Simulation summary

When rhombohedral CaSn(H₂PO₂)₆ (space group R-3, no. 148) is calculated with r2SCAN+rVV10, the maximum phonon wavenumber is 2492 cm⁻¹, the ωLO,max at Γ is 2492 cm⁻¹, the arithmetic mean of the phonon frequencies is 805 cm⁻¹, the θD (from mean phonon frequency) is 1544 K, the largest phonon band gap is 1212 cm⁻¹ and the ZPVE is 149.7 meV per atom.

When palladium diarsenide (100)/cuprous chromite (1-102) is calculated with r2SCAN+rVV10 with HSE06 band edges (remark: this method failed a lab check: a barrier's change between two metals on one substrate), the φBn is 2.09 eV and the φBp is 1.17 eV.

We ran r2SCAN+rVV10 on NaBaBS3 (space group P21/c) and found that its formation enthalpy is -1.50 eV per atom.

When the point defect Li_Cd in orthorhombic HgCdS₂ (space group Pna2₁, no. 33) is calculated with r2SCAN+rVV10 with HSE06 band edges, the transition level ε(+1/−1) measured from the VBM is 0.17 eV and the transition level ε(+1/−1) measured down from the CBM is 1.16 eV.

We ran DFT (r2SCAN) on hannebachite (Ca₂(SO₃)₂·H₂O) and found that its energy offset between the first and second valence bands is 0.00 eV.

We ran DFT (r2SCAN) on rhombohedral Sc₄HfN₄ (space group R-3m, no. 166) and found that its plasma frequency is 3.58 eV, its √⟨v_F²⟩ is 4.13 ×10⁵ m/s, its ρλ is 16.7 ×10⁻¹⁶ Ω m², its minimum plasma energy ħω_p is 1.80 eV, its ωp,max is 4.20 eV and its resistivity × MFP along the best axis is 12.4 ×10⁻¹⁶ Ω m².

When tetragonal CuCdHgAlS₄ (space group I-4, no. 82) is calculated with DFT (PBEsol), the volume per atom is 21.3 Å3/atom.

We ran DFT (r2SCAN) on Mg14NbBi (space group P-6m2) and found that its shortest Mg–Nb distance is 3.06 Å, its dNN(Mg–Mg) is 3.09 Å and its shortest Mg–Bi distance is 3.17 Å.